Computed values

In2 N4 W1 (#227) / HSE06 / valence band complexity factor Nv*K* from HSE06 1.7 / minimum effective mass of holes over all directions at the HSE06 level 0.73 mₑ / mh* in the heaviest direction (HSE06) 0.73 mₑ / min[E_VB1(k) − E_VB2(k)] for the top two valence bands near the VBM (HSE06) 0.02 eV / assured p-type complexity factor at the HSE06 level 1.7 / assured hole density-of-states effective mass (HSE06) 1.03 mₑ
O7 V4 (#2) / PBEsol+U / static k value 29
Ba3LaRh2O9 (P-3m1) / r2SCAN / n(Rh 4d) per atom summed over filled states 6.8 / DOS-weighted average of E − EF over occupied Rh 4d states -4.02 eV / n(O 2p) per atom summed over filled states 4.9 / DOS-weighted average of E − EF over occupied O 2p states -3.00 eV
ordered CaW₀.₅Mo₀.₅O₃ (#12) / r²SCAN+U / effective mass of electrons at an angle of 10° to the normal of the (100) plane 0.64 mₑ / electron effective mass along b 1.3 mₑ / electron effective mass in a direction tilted 10 degrees from the c axis 1.5 mₑ
rutile TiO₂ (#136), substitutional Al on the Ti site / HSE06 (remark: sensitive to the host's soft mode) / E(+/0) - E_VBM 0.31 eV / E_CBM - E(+/0) 3.08 eV / E(0/-) - E_VBM 0.32 eV / E_CBM - E(0/-) 3.06 eV
Pt2 Sc3 Y2 (#12) / r2SCAN / mean Bader charge on yttrium atoms 1.25 e / mean Bader charge on scandium atoms 1.05 e / mean Bader charge on platinum atoms -2.82 e
Cr2 O5 Ti1 (#63), 300 K / r²SCAN+U / cubic anharmonic force as a percentage of the harmonic force at classical thermal displacements 13 / percentage of the inverse lifetime of heat-carrying phonons due to four-phonon collisions 3 / percentage of lattice thermal conductivity from wave-like tunnelling 2
Bi2 Pd3 Te2 (#12) / G0W0@r²SCAN / inelastic lifetime τ of 2 eV electrons in the G0W0 approximation 7.2 fs / G0W0 electron inelastic scattering length at 2 eV 2.9 nm / G0W0 electron inelastic scattering length at 5 eV 1.9 nm / G0W0 quasiparticle lifetime of holes 2 eV below the Fermi level 9.7 fs / inelastic scattering length of holes at 2 eV in the G0W0 approximation 2.04 nm